First-principles data

Ce2Sb (space group I4/mmm) was studied in r2SCAN meta-GGA, where its volume of the conventional unit cell equals 371.3 Å³ and its number of atoms in the cell equals 12.
Within DFT (PBE), Ta5TiC2N4 (space group Cm) is found to have a volume of the conventional unit cell (Z = 2) of 280.5 Å³ and a volume per atom of 11.69 Å³.
uranium cobalt boride (UCo₃B₂) (space group P6/mmm) was studied in r2SCAN meta-GGA, where its unit cell volume equals 63.90 Å³, its number of atoms in the cell equals 6 and its volume per atom equals 10.65 Å³.
Within DFT (PBEsol), titanium niobium tungsten nitride (TiNbWN₃) (space group P3m1) is found to have a volume of the conventional unit cell (Z = 1) of 59.52 Å³.
CrCO₃ (space group P2₁/m) was studied in r²SCAN+U, where its unit-cell volume (10 atoms) equals 107.2 Å³.
Within HSE06 hybrid DFT, Mg2Zn2Se3Te (space group C2) is found to have a conventional cell volume (16 atoms) of 420.5 Å³.
Within vdW-DF3-opt1, K₂HfF₄Cl₂ (space group C2/m) is found to have a conventional cell volume of 349.2 Å³ and a number of atoms in the cell of 18.
Mn₃Se₂S (space group P-62m) was studied in r²SCAN+rVV10, where its unit-cell volume equals 222.4 Å³ and its number of atoms in the cell equals 12.
silver manganese silicide (AgMnSi) (space group P4/nmm) was studied in SevenNet-0 (machine-learned potential), where its cell volume V (6 atoms) equals 89.93 Å³.
Within PET-MAD-S 1.6 (machine-learned potential), RbLi₂BiBr₃Cl₃ (space group P1) is found to have a cell volume V of 322.2 Å³, a number of formula units Z of 1 and a volume per atom of 32.22 Å³.
Pb₂SnS₂Te (space group P-3m1) was studied in PET-OMAD-S (machine-learned potential), where its cell volume V equals 164.1 Å³ and its number of formula units Z equals 1.
calcium hafnium tin oxide (Ca₂HfSnO₆) (space group I4/m) was studied in MACE-MPA-0 (machine-learned potential), where its conventional cell volume (Z = 2) equals 262.0 Å³.
Pd2CuSn4 (space group R-3m) was studied in r2SCAN meta-GGA, where its unit cell volume (hexagonal axes) equals 436.5 Å³ and its number of atoms in the cell equals 21.
Mg5Al16O3 (space group I4mm) was studied in r2SCAN meta-GGA, where its unit-cell volume (Z = 2) equals 724.3 Å³.
Within DFT (PBE), calcium gallium oxide (CaGa₄O₇) (space group C2/c) is found to have a unit cell volume (48 atoms) of 673.5 Å³.
cadmium zinc selenide (CdZnSe₂) (space group P-4m2) was studied in rev-vdW-DF2, where its cell volume V (4 atoms) equals 106.0 Å³ and its volume per atom equals 26.50 Å³.
Within DFT (PBEsol), Hf3TiPd2 (space group P4mm) is found to have a conventional cell volume of 108.1 Å³ and a number of formula units Z of 1.
strontium gallium silicide (Sr₂GaSi) (space group Amm2) was studied in MS2, where its unit cell volume equals 235.1 Å³ and its number of formula units Z equals 2.
Within HSE06 hybrid DFT, barium platinum gold germanide (BaPtAuGe₂) (space group I-4m2) is found to have a volume of the conventional unit cell of 223.7 Å³, a number of formula units Z of 2 and a volume per atom of 22.37 Å³.
nickel gold tin antimonide (Ni₃AuSn₂Sb) (space group P1) was studied in HSE06 hybrid DFT, where its volume of the unit cell (7 atoms) equals 120.3 Å³.
Within r2SCAN meta-GGA, GdMoO4Cl (space group C2/m) is found to have a volume of the unit cell of 498.1 Å³ and a number of formula units Z of 4.
Within r2SCAN meta-GGA, YTiPt₂ intermetallic (space group P4/mmm) is found to have a unit cell volume (4 atoms) of 73.52 Å³.
Within DFT (PBEsol), TlLiIBr (space group R3m) is found to have a volume of the conventional unit cell (hexagonal axes, 12 atoms) of 356.2 Å³.
Within r2SCAN meta-GGA, indium aluminum oxide (InAlO₃) (space group P6₃/mmc) is found to have a unit cell volume (10 atoms) of 108.7 Å³.
scandium rhodium silicide (ScRh₄Si₂) (space group Pnma) was studied in r2SCAN meta-GGA, where its unit-cell volume equals 393.4 Å³ and its number of formula units Z equals 4.
Within DFT (PBEsol), TiWGe2Si2 (space group C2) is found to have a volume of the conventional unit cell of 172.5 Å³ and a number of atoms in the cell of 12.
InGa₅P₂As₄ (space group P3m1) was studied in DFT (PBEsol), where its unit cell volume (Z = 1) equals 271.8 Å³.
Within DFT (PBEsol), Zn₂Pt₅Cu intermetallic (space group I4/mmm) is found to have a unit cell volume (Z = 2) of 226.4 Å³ and a volume per atom of 14.15 Å³.
indium gallium aluminum oxide (In₂GaAlO₆) (space group P-6m2) was studied in PW91, where its volume of the conventional unit cell (10 atoms) equals 116.6 Å³ and its volume per atom equals 11.66 Å³.
Within r2SCAN meta-GGA, titanium osmium germanide (Ti₃Os₅Ge₂) (space group P4/mbm) is found to have a volume of the unit cell of 303.8 Å³, a number of formula units Z of 2 and a volume per atom of 15.19 Å³.
indium aluminum sulfide (InAlS₂) (space group Ima2) was studied in PET-MAD-S 1.6 (machine-learned potential), where its cell volume equals 387.0 Å³ and its number of formula units Z equals 4.
Within r2SCAN meta-GGA, CaAu₃Ni₂ intermetallic (space group P6/mmm) is found to have a conventional cell volume (6 atoms) of 106.7 Å³.